DFT (r2SCAN) gives DyTmCu2O4 (P-3m1) a nearest neighbours (Cu–O) of 1.81 Å, a nearest neighbours (Tm–O) of 2.25 Å and a nearest neighbours (Dy–O) of 2.27 Å. DFT (r2SCAN) predicts that Sr7Y6SeF30 (R-3) has an electron mass (in the ab plane) of 18 m_e. r2SCAN+rVV10 gives Mn2CdSn (I4/mmm) a largest atomic moment of 3.83 μB, a magnetisation of 0.00 T, a size of the spin polarisation at Fermi level of 0.00 % and a lead of parallel spins over the best other order of -72 meV per magnetic atom. DFT (r2SCAN) gives IrMn3Zr2 (R-3m) a unscreened plasma energy of free electrons of 3.57 eV, a lowest plasmon of 16.39 eV, a sunlight absorbed by an opaque piece of 43 %, a daylight through a 10 nm film of 19 % and a mean interband ε2 from 800 to 2500 nm of 32. DFT (r2SCAN) gives Sn6Au3La2 (I4mm) an interband ε2 (3 eV) of 13 and an interband ε2 (5 eV) of 5.8. SG4 predicts that ordered HgGeP0.5As1.5 (C2) (+1% biaxial (001) strain at constant perpendicular cell length) has a calculated band gap of 0.00 eV. r2SCAN+rVV10 predicts that MoTaS4 (Cm) has an elastic constant (C11) of 49.9 GPa, an elastic constant (C12) of 10.2 GPa, an elastic constant (C13) of 12.7 GPa, an elastic constant (C22) of 225 GPa, an elastic constant (C23) of 52.3 GPa and an elastic constant (C33) of 214 GPa. DFT (r2SCAN) predicts that ordered Rb2Mg0.5Cd0.5Pb (C2/m) has a distance to the next valence band of 0.26 eV. r2SCAN+U predicts that FeCoFrF6 (Imma) has an energy above hull of 0.0 meV/atom, a density of 5.18 g/cm³ and a formation energy with spin-orbit coupling of -2.685 eV/atom. DFT (r2SCAN) predicts that HgCaF6 (R-3) has a sizes of spin moments (with spin-orbit coupling, Hg) of 0.60 μB, a sizes of spin moments (with spin-orbit coupling, F) of 0.22 μB and a net spin moment (with spin-orbit coupling) of 1.96 μB per formula unit. DFT (r2SCAN) gives PbCuPuS3 (P21/m) a calculated band gap of 0.49 eV. r2SCAN+rVV10 predicts that Cs4AsBr (C2/c) has a calculated least direct gap of 0.18 eV. r2SCAN+rVV10 gives ordered CdSnAs0.5P1.5 (C2) (remark: without LO-TO splitting) a highest zone-center phonon of 342 cm⁻¹. r2SCAN+U shifted to the HSE06 gap gives Nb3TiO2Cl7 (C2/c) a refractive index at 589 nm (along b) of 2.38, a refractive index at 589 nm (at 37° from c) of 2.42 and a refractive index at 589 nm (at 31° from a) of 2.55. DFT (r2SCAN) predicts that Au2Th (P6/mmm) has a shear modulus of 35.4 GPa, a Young's modulus of 96.3 GPa, a Poisson ratio of 0.36, a density of 15.2 g/cm³, a hydrostatic bulk modulus of 108 GPa and a universal anisotropy index of 0.34. DFT (r2SCAN) gives the WNbSi2C4 (11-20) surface (P3m1) (d_slab = 4.7 Å) a density of states within about 0.2 eV of the Fermi level of 0.197 states/eV per atom.